First-principles data

With DFT-r2SCAN, we obtain for Ba4SiGe3 (Cm) a conventional cell volume of 523.6 Å³ and a number of formula units Z of 2.
With DFT-r2SCAN, we obtain for La2Zn2Cu (C2/m) a volume of the unit cell (Z = 4) of 463.5 Å³.
Calculations on CdSnZn2Te4 (I-4) with DFT-PBEsol yield a volume of the conventional unit cell of 530.0 Å³ and a number of formula units Z of 2.
With DFT-r2SCAN, we obtain for thulium oxysulfide (P-3m1) a unit cell volume (Z = 1) of 77.70 Å³.
Calculations on Po (R-3m) with DFT (LDA) (remark: doubtful) yield a volume of the unit cell (hexagonal axes) of 107.7 Å³ and a number of atoms in the cell of 3.
Calculations on rock-salt InN (Fm-3m) with DFT (LDA) yield a unit cell volume of 100.1 Å³ and a number of atoms in the cell of 8.
Calculations on Ta5Nb3 (Im-3m) with r2SCAN+D3(BJ)+SOC yield a unit cell volume (16 atoms) of 284.4 Å³.
With r2SCAN0, we obtain for zinc-blende scandium(III) nitride a volume of the conventional unit cell of 115.6 Å³, a number of atoms in the cell of 8 and a volume per atom of 14.45 Å³.
With DFT-PBE, we obtain for BaLa4Y5 (P-6m2) a unit cell volume of 360.6 Å³, a number of atoms in the cell of 10 and a volume per atom of 36.06 Å³.
With rVV10, we obtain for BiSb3Se6 (Pm) a unit cell volume of 286.7 Å³ and a number of formula units Z of 1.
Calculations on RbInP2S7 (C2) with r2SCAN+rVV10 yield a unit cell volume (22 atoms) of 552.2 Å³ and a volume per atom of 25.10 Å³.
With DFT-r2SCAN, we obtain for MoPt2 (Immm) a volume of the conventional unit cell (Z = 2) of 90.66 Å³.
Calculations on Pb2NbO4 (I4/mmm) with DFT-r2SCAN yield a unit cell volume (Z = 2) of 211.6 Å³.
Calculations on Zr4Ta4SiGe3 (I4mm) with DFT-r2SCAN yield a cell volume (24 atoms) of 444.8 Å³ and a volume per atom of 18.53 Å³.
With MACE-MPA-0 (machine-learned potential), we obtain for CuHgO2 (C2/m) a cell volume V of 118.4 Å³ and a number of atoms in the cell of 8.
Calculations on VPt2Ga (P63/mmc) with DFT-r2SCAN (remark: doubtful) yield a unit cell volume (8 atoms) of 125.9 Å³.
Calculations on V2TiSiC4 (P3m1) with DFT-PBEsol yield a cell volume V (Z = 1) of 90.76 Å³.
Calculations on lanthanum orthoniobate (P-4m2) with SevenNet-l3i5 (machine-learned potential) yield a unit cell volume (Z = 1) of 77.40 Å³.
With DFT-r2SCAN, we obtain for WPdSi (F-43m) a volume of the unit cell (12 atoms) of 201.4 Å³.
With DFT-r2SCAN, we obtain for beta-trigermanium tetranitride a cell volume of 172.6 Å³, a number of formula units Z of 2 and a volume per atom of 12.33 Å³.
Calculations on Cs2Ag2Br5I (Fmm2) with PET-OMat-S (machine-learned potential) yield a unit cell volume (40 atoms) of 1465 Å³ and a volume per atom of 36.64 Å³.
Calculations on calcium silicon nitride (P212121) with DFT-PBEsol yield a cell volume of 189.3 Å³ and a number of formula units Z of 4.
Calculations on Bi2In2P2Se3 (R3m) with rev-vdW-DF2 yield a unit cell volume (hexagonal axes) of 762.8 Å³ and a number of formula units Z of 3.
Calculations on BaAg6Al4Ge2O12 (C2/m) with DFT-r2SCAN yield a cell volume V of 639.0 Å³, a number of atoms in the cell of 50 and a volume per atom of 12.78 Å³.